Computed values

Ca₂CN₂O [R-3m]
functional: MACE-MPA-0 (machine-learned potential)
lowest optical phonon at the zone centre (negative if imaginary): 118.5 cm⁻¹

MoIn4 [Im-3m]
functional: HISS
lowest optical phonon at the zone centre (negative if imaginary): 39.98 cm⁻¹

Cu₂AgAsTe₄ [I-42m], biaxial ε_∥ = -1.6%, (001) plane
functional: PET-OMAD-S (machine-learned potential)
lowest optical phonon at the zone centre (negative if imaginary): 30.62 cm⁻¹

AlZnAgSc [F-43m], under biaxial strain of +3% in the (001) plane, other dimensions fixed
functional: DFT (r2SCAN)
lowest optical phonon at the zone centre (negative if imaginary): 106.0 cm⁻¹